First-principles data

r²SCAN+U+rVV10 predicts that Bi2Fe2O5 (space group Ima2) has a calculated least direct gap of 1.35 eV.
PBEsol+D3(BJ) predicts that C6H4ClNO2 (space group P1) (4 GPa) has a calculated band gap of 2.86 eV.
r²SCAN with HSE06 band edges gives V_Rb in β-RbSmMo2O8 (remark: further charges may be stable; 4f levels left out) a transition level above valence band (0/-1) of 1.26 eV and a transition level below conduction band (0/-1) of 3.85 eV.
r²SCAN+rVV10 predicts that Sn4Bi (space group R-3m) has a permittivity at 633 nm (ε1) of -34 and a permittivity at 633 nm (ε2) of 28.
SevenNet-0 (machine-learned potential) predicts that NbRu2Ni (space group P4/mmm) has a shear modulus (Hill average) of 30.63 GPa, a Young's modulus (Hill average) of 87.99 GPa, an elastic constant C11 of 259.0 GPa, an elastic constant C12 of 202.3 GPa, an elastic constant C13 of 214.7 GPa and an elastic constant C33 of 305.3 GPa.
r2SCAN meta-GGA gives BiMoO4F (space group P2_1/c) an electron mass (at 17° from the normal to the ab plane) of 0.86 m_e, an electron mass (along b) of 2.0 m_e and an electron mass (at 17° from a) of 3.1 m_e.
r2SCAN meta-GGA predicts that Nb2Ga3Pd3 (space group C222) has a density of 9.498 g/cm³, a mean distance to the nearest neighbour of 2.769 Å, a lattice constant a of 5.698 Å, a lattice constant b of 7.772 Å, a lattice constant c of 5.639 Å and a mean distance from Pd to its 12 nearest neighbours of 2.804 Å.
HLE17 gives a two-dimensional crystal of SnP2O6F2 (space group P-3) (1-layer) a surface ionization energy of 10.85 eV.